{"compound": "monoclinic CaBiO3", "space_group": "P2_1/c", "method": "r2SCAN meta-GGA", "volume [Å³/atom]": 14.4}